DFT results

Ti<sub>2</sub>Ni<sub>2</sub>Rh<sub>2</sub>GaAl [P-4m2]
functional: r²SCAN
average Bader charge of Ti: 1.44 e
average Bader charge of Ni: -0.69 e
average Bader charge of Rh: -1.61 e
average Bader charge of Ga: 0.10 e
average Bader charge of Al: 1.62 e